DFT results

[diffusion Monte Carlo on cohesion (with LDA's fixed nodes, against r2SCAN)] AlSi4C4N [P3m1, #156]: DMC correction to the cohesive energy = 0.05 eV per atom
[diffusion Monte Carlo on cohesion (with LDA's fixed nodes, against r2SCAN)] KSbP2S6 [P2_1, #4]: DMC correction to the cohesive energy = 0.00 eV per atom
[diffusion Monte Carlo on cohesion (with LDA's fixed nodes, against r2SCAN)] CaAl2Sb2O7 [R32, #155]: DMC correction to the cohesive energy = 0.00 eV per atom
[diffusion Monte Carlo on cohesion (with LDA's fixed nodes, against r2SCAN)] Ba3P6O6N8 [P-3, #147]: DMC correction to the cohesive energy = -0.03 eV per atom